Computed values

Calculations on Ta$_{2}$CB in P$\bar{3}$m1, no. 164 with GGA-PBEsol yield a volume of the unit cell (Z = 2) of 97.20 Å³.
With PBE+D3(BJ), we obtain for NaAlTe2 in Amm2 a cell volume V (8 atoms) of 221.0 Å³ and a volume per atom of 27.62 Å³.
With r²SCAN, we obtain for Zn$_{2}$Ni$_{9}$Co in P4/mmm, no. 123 a conventional cell volume of 130.6 Å³, a number of formula units Z of 1 and a volume per atom of 10.88 Å³.
With PET-OMat-S (machine-learned potential), we obtain for LiPtZr$_{3}$Hf$_{3}$ in R3, no. 146 a cell volume V (hexagonal axes, 24 atoms) of 491.8 Å³.
With r²SCAN, we obtain for WNbTaHfSi$_{2}$ in Cm, no. 8 a volume of the unit cell of 194.2 Å³, a number of atoms in the cell of 12 and a volume per atom of 16.19 Å³.
With PET-OMAD-S (machine-learned potential), we obtain for Zn$_{2}$TeSe in P$\bar{4}$m2, no. 115 a unit cell volume of 100.5 Å³ and a number of atoms in the cell of 4.
With GGA-PBEsol, we obtain for Ga$_{2}$HgS$_{2}$Se$_{2}$ in P1, no. 1 a unit cell volume of 166.8 Å³ and a number of formula units Z of 1.
With GGA-PBEsol, we obtain for InGa7As8 in R3m a volume of the conventional unit cell (hexagonal axes) of 1120 Å³ and a number of atoms in the cell of 48.
Calculations on AgAsF$_{4}$ in Cmmm, no. 65 with GGA-PBEsol yield a unit-cell volume of 187.6 Å³ and a number of formula units Z of 2.
Calculations on RbVS$_{2}$O$_{8}$ in R$\bar{3}$, no. 148 with r2SCAN+U yield a volume of the unit cell (hexagonal axes) of 504.4 Å³ and a number of formula units Z of 3.
Calculations on BeCr$_{2}$B$_{2}$ in P4/mbm, no. 127 with r²SCAN yield a unit-cell volume of 82.50 Å³, a number of atoms in the cell of 10 and a volume per atom of 8.250 Å³.
With GGA-PBEsol, we obtain for cubic HfO$_{2}$ in Fm$\bar{3}$m, no. 225 a conventional cell volume (12 atoms) of 126.6 Å³ and a volume per atom of 10.55 Å³.